Simulation summary

r²SCAN predicts that rhombohedral Sr2BiIrO6 [R-3] has a distance to the next valence band of its spin of 0.35 eV.